copper germanium sulphide (space group Imm2), free holes by r2SCAN with spin–orbit coupling (remark: The undoped crystal's own electrons and holes change the coefficient by 10 μV/K or more up to 10²⁰ per cm³ at 300 K, up to 10²⁰ at 600 K and up to 10²¹ at 900 K, and the second set's often at heavier doping and lower temperature too. Those values, of which some even have their sign reversed, hang on the overlap, and on giving electrons and holes the same relaxation time. r2SCAN can close a real gap. HSE06 gives these bands a gap of 0.65 eV) -> maximum PF/τ at room temperature 7.4 ×10¹⁰ W/(m K² s), maximum PF/τ at 600 K 14 ×10¹⁰ W/(m K² s), maximum PF/τ at 900 K 25 ×10¹⁰ W/(m K² s)
Sr2La2MgTi3O12 (space group P1), electrons by r2SCAN with spin–orbit coupling -> maximum PF/τ at room temperature 7.6 ×10¹⁰ W/(m K² s), maximum PF/τ at 600 K 15 ×10¹⁰ W/(m K² s), maximum PF/τ at 900 K 21 ×10¹⁰ W/(m K² s)